r2SCAN run on Ba2Ag4ZnGa3 (space group P-4m2) finished: E_above_hull = 59 meV per atom, cohesive energy (E_coh) = 2.83 eV atom⁻¹, density of states at the Fermi level = 0.68 per eV per atom, band-structure Sommerfeld coefficient γ_band = 16.1 mJ/(mol K²), density = 6.96 g cm⁻³
r2SCAN run on La4In2O (space group I4/mmm, No. 139) finished: E_above_hull = 82 meV per atom, cohesive energy (E_coh) = 4.58 eV atom⁻¹, density of states at the Fermi level = 0.40 per eV per atom, band-structure Sommerfeld coefficient γ_band = 6.51 mJ/(mol K²), density = 6.27 g cm⁻³
r2SCAN run on V5Mn6Al (space group Immm, No. 71) finished: E_above_hull = 0.0 meV per atom, cohesive energy (E_coh) = 4.14 eV atom⁻¹, density of states at the Fermi level = 0.45 per eV per atom, band-structure Sommerfeld coefficient γ_band = 12.8 mJ/(mol K²), density = 6.35 g cm⁻³
r2SCAN run on PdAuSn2 (space group P-3m1, No. 164) finished: E_above_hull = 0.0 meV per atom, cohesive energy (E_coh) = 3.84 eV atom⁻¹, density of states at the Fermi level = 0.32 per eV per atom, band-structure Sommerfeld coefficient γ_band = 3.04 mJ/(mol K²), density = 10.54 g cm⁻³, ΔE_f with SOC = -0.331 eV atom⁻¹
r2SCAN run on VFeIr2 (space group P4/mmm) finished: E_above_hull = 42 meV per atom, cohesive energy (E_coh) = 6.30 eV atom⁻¹, density of states at the Fermi level = 0.91 per eV per atom, band-structure Sommerfeld coefficient γ_band = 8.56 mJ/(mol K²), density = 15.24 g cm⁻³, ΔE_f with SOC = -0.401 eV atom⁻¹
r²SCAN+rVV10 run on CuHgUI6 (space group C2, No. 5) finished: E_above_hull = 96 meV per atom, cohesive energy (E_coh) = 2.79 eV atom⁻¹, density of states at the Fermi level = 0.17 per eV per atom, band-structure Sommerfeld coefficient γ_band = 3.51 mJ/(mol K²), density = 6.22 g cm⁻³, ΔE_f with SOC = -0.593 eV atom⁻¹
r2SCAN run on Sr2NiRhZn6 (space group Fm-3m, No. 225) finished: E_above_hull = 46 meV per atom, cohesive energy (E_coh) = 2.53 eV atom⁻¹, density of states at the Fermi level = 0.30 per eV per atom, band-structure Sommerfeld coefficient γ_band = 7.1 mJ/(mol K²), density = 5.82 g cm⁻³
r2SCAN run on YbZr2H7 (space group I4mm, No. 107) finished: E_above_hull = 0.0 meV per atom, cohesive energy (E_coh) = 3.61 eV atom⁻¹, density of states at the Fermi level = 0.10 per eV per atom, band-structure Sommerfeld coefficient γ_band = 2.3 mJ/(mol K²), density = 6.77 g cm⁻³, ΔE_f with SOC = -0.639 eV atom⁻¹